First-principles data

With r2SCAN, we obtain for CsMnIrH₆ (P2₁2₁2₁, #19) a cell volume (36 atoms) of 432.7 Å³ and a volume per atom of 12.02 Å³.

Calculations on BiNOF6 (R3) with r²SCAN+rVV10 yield a volume of the unit cell (hexagonal axes) of 366.1 Å³ and a number of formula units Z of 3.